DFT results

r²SCAN predicts that Zr2Ni2Rh4B (I4/mmm) has a volume-specific absorption cross-section σ<sub>abs</sub>/V of a small sphere in H₂O (400–700 nm) of 8.0 μm²/μm³ and a volume-specific absorption cross-section σ<sub>abs</sub>/V of a small sphere in H₂O (700–1350 nm) of 2.7 μm²/μm³.
r²SCAN predicts that AuZn<sub>2</sub> (Cmcm) has a volume-specific absorption cross-section σ<sub>abs</sub>/V of a small sphere in H₂O (400–700 nm) of 13 μm²/μm³ and a volume-specific absorption cross-section σ<sub>abs</sub>/V of a small sphere in H₂O (700–1350 nm) of 2.8 μm²/μm³.
r²SCAN gives La<sub>2</sub>Cd<sub>3</sub>Sn<sub>3</sub> (Pmmm) a volume-specific absorption cross-section σ<sub>abs</sub>/V of a small sphere in H₂O (400–700 nm) of 19 μm²/μm³ and a volume-specific absorption cross-section σ<sub>abs</sub>/V of a small sphere in H₂O (700–1350 nm) of 3.7 μm²/μm³.
r²SCAN gives Zr<sub>2</sub>Co (I4/mcm) a volume-specific absorption cross-section σ<sub>abs</sub>/V of a small sphere in H₂O (400–700 nm) of 14 μm²/μm³ and a volume-specific absorption cross-section σ<sub>abs</sub>/V of a small sphere in H₂O (700–1350 nm) of 3.8 μm²/μm³.
r²SCAN gives La5Cu4As4O4Cl2 (I4/mmm) a volume-specific absorption cross-section σ<sub>abs</sub>/V of a small sphere in H₂O (400–700 nm) of 15 μm²/μm³ and a volume-specific absorption cross-section σ<sub>abs</sub>/V of a small sphere in H₂O (700–1350 nm) of 5.8 μm²/μm³.
r2SCAN+rVV10 gives Ag<sub>4</sub>Cl<sub>5</sub> (P-1) a volume-specific absorption cross-section σ<sub>abs</sub>/V of a small sphere in H₂O (400–700 nm) of 3.7 μm²/μm³ and a volume-specific absorption cross-section σ<sub>abs</sub>/V of a small sphere in H₂O (700–1350 nm) of 15 μm²/μm³.
r²SCAN gives CaZnGa (P-6m2) a volume-specific absorption cross-section σ<sub>abs</sub>/V of a small sphere in H₂O (400–700 nm) of 28 μm²/μm³ and a volume-specific absorption cross-section σ<sub>abs</sub>/V of a small sphere in H₂O (700–1350 nm) of 3.5 μm²/μm³.
r²SCAN predicts that Pd4SbAs (Cmc21) has a volume-specific absorption cross-section σ<sub>abs</sub>/V of a small sphere in H₂O (400–700 nm) of 19 μm²/μm³ and a volume-specific absorption cross-section σ<sub>abs</sub>/V of a small sphere in H₂O (700–1350 nm) of 4.4 μm²/μm³.
r²SCAN gives Ca2Pt6P (C2/m) a volume-specific absorption cross-section σ<sub>abs</sub>/V of a small sphere in H₂O (400–700 nm) of 17 μm²/μm³ and a volume-specific absorption cross-section σ<sub>abs</sub>/V of a small sphere in H₂O (700–1350 nm) of 3.9 μm²/μm³.
r²SCAN gives RhPt3Ge4 (Pm) a volume-specific absorption cross-section σ<sub>abs</sub>/V of a small sphere in H₂O (400–700 nm) of 11 μm²/μm³ and a volume-specific absorption cross-section σ<sub>abs</sub>/V of a small sphere in H₂O (700–1350 nm) of 4.6 μm²/μm³.
r²SCAN gives cubic Laves phase SrPt<sub>2</sub> a volume-specific absorption cross-section σ<sub>abs</sub>/V of a small sphere in H₂O (400–700 nm) of 21 μm²/μm³ and a volume-specific absorption cross-section σ<sub>abs</sub>/V of a small sphere in H₂O (700–1350 nm) of 4.9 μm²/μm³.
r²SCAN predicts that Sr<sub>2</sub>Pt<sub>5</sub>Zn<sub>5</sub> (Pmmm) has a volume-specific absorption cross-section σ<sub>abs</sub>/V of a small sphere in H₂O (400–700 nm) of 24 μm²/μm³ and a volume-specific absorption cross-section σ<sub>abs</sub>/V of a small sphere in H₂O (700–1350 nm) of 5.4 μm²/μm³.
r²SCAN gives Hf<sub>4</sub>Rh<sub>7</sub>Sn<sub>6</sub> (Im-3m) a volume-specific absorption cross-section σ<sub>abs</sub>/V of a small sphere in H₂O (400–700 nm) of 12 μm²/μm³ and a volume-specific absorption cross-section σ<sub>abs</sub>/V of a small sphere in H₂O (700–1350 nm) of 2.9 μm²/μm³.
r²SCAN gives Ca2Pt (Fm-3m) a volume-specific absorption cross-section σ<sub>abs</sub>/V of a small sphere in H₂O (400–700 nm) of 43 μm²/μm³ and a volume-specific absorption cross-section σ<sub>abs</sub>/V of a small sphere in H₂O (700–1350 nm) of 4.8 μm²/μm³.
r²SCAN gives BaPd2In3 (Cmcm) a volume-specific absorption cross-section σ<sub>abs</sub>/V of a small sphere in H₂O (400–700 nm) of 21 μm²/μm³ and a volume-specific absorption cross-section σ<sub>abs</sub>/V of a small sphere in H₂O (700–1350 nm) of 6.6 μm²/μm³.
r2SCAN+U predicts that Mn<sub>2</sub>ScO<sub>6</sub> (P-31m) has a volume-specific absorption cross-section σ<sub>abs</sub>/V of a small sphere in H₂O (400–700 nm) of 3.4 μm²/μm³ and a volume-specific absorption cross-section σ<sub>abs</sub>/V of a small sphere in H₂O (700–1350 nm) of 7.0 μm²/μm³.